With r²SCAN, we obtain for a cubic Ir3NiZn4(110) slab (Im-3m) an E_surf of 1.94 J/m².
With r2SCAN+U+rVV10, we obtain for monoclinic Br3CuMn (P21/m) a total magnetic moment per atom of 0.00 μB/atom.
With r2SCAN+U, we obtain for monoclinic NbO4V (C2/m) a shear elastic modulus of 62.1 GPa, a Young's modulus of 167 GPa, a ν of 0.34, a mass density of 4.49 g/cm^3, an inverse volume compressibility of 177 GPa and an AU of 0.79.
Calculations on hexagonal AsCaRb (P63/mmc) with r2SCAN+rVV10 yield a ΔEf of -0.87 eV per atom.
With r²SCAN, we obtain for tetragonal InMn2Ni9 (P4/mmm) a Mn 3d PDOS per atom integrated over occupied states of 5.7, a DOS-weighted average of E − EF over occupied Mn 3d states of -2.56 eV, a Ni 3d PDOS per atom integrated over occupied states of 8.8, a DOS-weighted average of E − EF over occupied Ni 3d states of -2.00 eV, an In 5s PDOS per atom integrated over occupied states of 1.3 and a DOS-weighted average of E − EF over occupied In 5s states of -6.81 eV.
Calculations on tetragonal RuSc2 (I4/mmm) with r²SCAN yield a small-sphere absorption in water over the 400–700 nm range of 15 μm²/μm³ and a small-sphere absorption in water over the 700–1350 nm range of 5.3 μm²/μm³.
With r²SCAN, we obtain for tetragonal GaIr2SiSr2 (P4mm) a L* of 72, a color coordinate a* of 3, a CIELAB b* of 8 and a metric chroma C*ab of 9.
Calculations on monoclinic F6OPb2V (C2/c) with r2SCAN+U yield a V–O nearest-neighbor distance of 1.62 angstrom, a V–F nearest-neighbor distance of 1.88 angstrom and a Pb–F nearest-neighbor distance of 2.37 angstrom.
Calculations on CdHF (Fmmm) with r2SCAN+rVV10 yield a dNN(H–H) of 0.75 angstrom and a Cd–F nearest-neighbor distance of 2.36 angstrom.
With r²SCAN, we obtain for orthorhombic Fe3Pt (Pmmm) a d ln M/d ln V of 0.42 and an inverse volume compressibility of 189 GPa.
Calculations on monoclinic Mn4O8Sr (C2/m) with r2SCAN+U yield a maximum phonon wavenumber of 682 1/cm, a frequency of the uppermost LO branch as q → 0 of 675 1/cm, a DOS-weighted average phonon frequency ωav of 390 1/cm, a Debye temp. (from avg. phonon frequency) of 749 K, a width of the largest phonon bandgap of 0 1/cm and a ZPVE of 72.6 meV per atom.
Calculations on orthorhombic Mn3Ru (Cmcm) with r²SCAN yield a Weiss temperature of -2030 K.
Calculations on tetragonal AsBaFGa (P4/nmm) with r²SCAN yield an As 4s PDOS per atom integrated over occupied states of 1.6, a DOS-weighted average of E − EF over occupied As 4s states of -11.33 eV, an As 4p PDOS per atom integrated over occupied states of 3.8, a DOS-weighted average of E − EF over occupied As 4p states of -3.66 eV, a F 2p PDOS per atom integrated over occupied states of 5.7 and a DOS-weighted average of E − EF over occupied F 2p states of -6.78 eV.
With r²SCAN, we obtain for tetragonal MnNNi2Rh (P4/mmm) an average Bader charge of Mn of 1.08 e, an average Bader charge of Ni of 0.43 e, an average Bader charge of Rh of -0.58 e and an average Bader charge of N of -1.35 e.
Calculations on monoclinic AlInTe3 (Cc) with r²SCAN yield an electronic contribution to the dielectric constant from r2SCAN of 8.24.
Calculations on tetragonal Br3InLi2 (P-4m2) with r2SCAN+rVV10 yield a hole eff. mass (ab plane) of 1.4 m_0 and a mh* along c of 6.4 m_0.
With r²SCAN, we obtain for Sc3AgAu (Cmcm) an elastic stiffness constant C44 of 49.1 GPa, an elastic stiffness constant C55 of 33.0 GPa and an elastic stiffness constant C66 of 48.9 GPa.
With r2SCAN + spin-orbit coupling, we obtain for electron carriers in cubic BrNaO3 (P213) a thermopower at 300 K for a doping level of 1e+18 cm⁻³ of -761 μV K⁻¹, a thermopower at 300 K for a doping level of 1e+19 cm⁻³ of -562 μV K⁻¹, a thermopower at 300 K for a doping level of 1e+20 cm⁻³ of -364 μV K⁻¹ and a thermopower at 300 K for a doping level of 1e+21 cm⁻³ of -168 μV K⁻¹.
With r²SCAN, we obtain for monoclinic Ga5Sn2 (C2/m) a Ga 4s partial density of states at the Fermi level per eV per Ga atom of 0.061, a Ga 4p partial density of states at the Fermi level per eV per Ga atom of 0.25, a Sn 5s partial density of states at the Fermi level per eV per Sn atom of 0.078 and a Sn 5p partial density of states at the Fermi level per eV per Sn atom of 0.41.
Calculations on Ag2GaS3 (Cc) with PBEsol+D3(BJ) yield an electronic density of states near the Fermi level (within about 0.4 eV) of 0.518 states/eV per atom.
With r²SCAN, we obtain for LaZnIn (P63/mmc) a magnon bandwidth W of 165 meV.
With r2SCAN+rVV10, we obtain for SrAs2 (P21/m) a bulk modulus B of 48 GPa.
With r2SCAN+rVV10, we obtain for NbN(100) [Fm-3m] deposited on MnS(100) [Fm-3m] a shortest interatomic distance across the interface of 2.11 angstrom and an interface dipole potential step ΔV of -0.871 eV.
With r²SCAN, we obtain for hexagonal AsGa2Ti6 (P-62m) a ħω_p (intraband, unscreened) of 2.92 eV, a minimum Drude plasma frequency over polarization directions of 1.69 eV, a lowest bulk plasmon energy of 17.87 eV, a negative of the ratio of the real to the imaginary part of the permittivity at 633 nm of 0.05, a solar-weighted absorptance of an optically thick sample of 46 % and a luminous transmittance of a 10 nm thick film of 31 %.